Computed values

According to DFT-r2SCAN, Nb6Ru2Al [C2/m] has a volume of the unit cell of 297.0 Å³, a number of formula units Z of 2 and a volume per atom of 16.50 Å³.
According to DFT-HSE06, orpiment (As2S3) (remark: it relaxed far from the starting structure) has a volume of the unit cell (Z = 4) of 578.2 Å³.